DFT results

Q: What does DFT (PBEsol) give for Rb3Li2I5 (space group Immm)?
A: The unit cell volume is 737.0 Å³ and the number of formula units Z is 2.